- intermetallic Mg₈RhIn₂ (Immm): DFT (r2SCAN) per-atom electron population of the occupied Rh(4d) states 9.0, band center ε_4d − E_F of occupied Rh states -2.15 eV, per-atom electron population of the occupied In(5s) states 1.7, band center ε_5s − E_F of occupied In states -5.79 eV, per-atom electron population of the occupied In(5p) states 3.8, band center ε_5p − E_F of occupied In states -2.39 eV
- C3H5N9O3 (P21): r2SCAN+rVV10 per-atom electron population of the occupied C(2p) states 2.4, band center ε_2p − E_VBM of occupied C states -4.92 eV, per-atom electron population of the occupied H(1s) states 0.5, band center ε_1s − E_VBM of occupied H states -5.46 eV, per-atom electron population of the occupied O(2p) states 4.6, band center ε_2p − E_VBM of occupied O states -2.31 eV
- La₂SbO₅F (P2₁/c): DFT (r2SCAN) per-atom electron population of the occupied Sb(5p) states 1.1, band center ε_5p − E_VBM of occupied Sb states -4.01 eV, per-atom electron population of the occupied O(2p) states 4.9, band center ε_2p − E_VBM of occupied O states -1.68 eV, per-atom electron population of the occupied F(2p) states 5.5, band center ε_2p − E_VBM of occupied F states -3.61 eV
- intermetallic CaIn₂Ga₄ (Cmcm): DFT (r2SCAN) per-atom electron population of the occupied In(5s) states 1.0, band center ε_5s − E_F of occupied In states -5.75 eV, per-atom electron population of the occupied In(5p) states 1.9, band center ε_5p − E_F of occupied In states -3.57 eV, per-atom electron population of the occupied Ga(4s) states 1.1, band center ε_4s − E_F of occupied Ga states -6.91 eV
- Hg₃ZrSe₂Br₆ (P-3m1): r2SCAN+rVV10 per-atom electron population of the occupied Hg(5d) states 9.9, band center ε_5d − E_VBM of occupied Hg states -5.86 eV, per-atom electron population of the occupied Zr(4d) states 2.5, per-atom electron population of the occupied Se(4p) states 4.6, band center ε_4p − E_VBM of occupied Se states -2.09 eV, per-atom electron population of the occupied Br(4p) states 5.5
- lanthanum nickel antimonide (La₂Ni₉Sb) (Cmmm): DFT (r2SCAN) per-atom electron population of the occupied Sb(5s) states 1.5, band center ε_5s − E_F of occupied Sb states -10.84 eV, per-atom electron population of the occupied Sb(5p) states 3.6, band center ε_5p − E_F of occupied Sb states -4.56 eV
- Ta3Co5 (Cmcm): DFT (r2SCAN) per-atom electron population of the occupied Ta(5d) states 4.1, band center ε_5d − E_F of occupied Ta states -3.08 eV, per-atom electron population of the occupied Co(3d) states 7.8, band center ε_3d − E_F of occupied Co states -2.53 eV
- platinum gallium boride (Pt₉Ga₃B₄) (P-62c): DFT (r2SCAN) per-atom electron population of the occupied Pt(5d) states 8.8, band center ε_5d − E_F of occupied Pt states -4.22 eV, per-atom electron population of the occupied Ga(4s) states 1.2, band center ε_4s − E_F of occupied Ga states -7.24 eV, per-atom electron population of the occupied Ga(4p) states 2.1, band center ε_4p − E_F of occupied Ga states -4.57 eV
- Ag3Zn5 (Cmmm): DFT (r2SCAN) per-atom electron population of the occupied Ag(4d) states 9.9, band center ε_4d − E_F of occupied Ag states -5.54 eV, per-atom electron population of the occupied Zn(3d) states 10, band center ε_3d − E_F of occupied Zn states -7.96 eV
- ZnFe(O₂)F₅ (Imma): r2SCAN+U per-atom electron population of the occupied F(2p) states 5.7, band center ε_2p − E_VBM of occupied F states -2.78 eV
- ordered Sr₀.₅Ca₀.₅F₂ (R-3m): DFT (r2SCAN) per-atom electron population of the occupied F(2p) states 5.8, band center ε_2p − E_VBM of occupied F states -1.11 eV
- EuScSi₂O₇ (C2): DFT (r2SCAN) per-atom electron population of the occupied Eu(5d) states 1.1, band center ε_5d − E_VBM of occupied Eu states -3.12 eV, per-atom electron population of the occupied Eu(4f) states 6.2, band center ε_4f − E_VBM of occupied Eu states -0.88 eV, per-atom electron population of the occupied Sc(3d) states 1.1, band center ε_3d − E_VBM of occupied Sc states -3.06 eV
- iron ruthenium gallium silicide (Fe₄Ru₈GaSi₃) (R-3m): DFT (r2SCAN) per-atom electron population of the occupied Ga(4p) states 2.4, band center ε_4p − E_F of occupied Ga states -3.87 eV, per-atom electron population of the occupied Si(3p) states 2.8, band center ε_3p − E_F of occupied Si states -4.65 eV
- Na3LaPu2Te6 (C2/m): r2SCAN+rVV10 per-atom electron population of the occupied La(5d) states 1.8, per-atom electron population of the occupied La(4f) states 0.2, band center ε_4f − E_VBM of occupied La states -1.53 eV, per-atom electron population of the occupied Pu(6d) states 2.1, per-atom electron population of the occupied Pu(5f) states 5.3, band center ε_5f − E_VBM of occupied Pu states -1.00 eV
- CsEuBr3 (Pnma): r2SCAN+rVV10 per-atom electron population of the occupied Cs(5p) states 6.0, band center ε_5p − E_VBM of occupied Cs states -10.03 eV, per-atom electron population of the occupied Eu(5d) states 1.2, per-atom electron population of the occupied Eu(4f) states 7.0, band center ε_4f − E_VBM of occupied Eu states -0.11 eV, per-atom electron population of the occupied Br(4p) states 5.5
- Pa3PuO8 (Pm-3m): r2SCAN+U per-atom electron population of the occupied Pu(5f) states 5.2, band center ε_5f − E_F of occupied Pu states -1.76 eV, per-atom electron population of the occupied O(2p) states 4.6, band center ε_2p − E_F of occupied O states -5.84 eV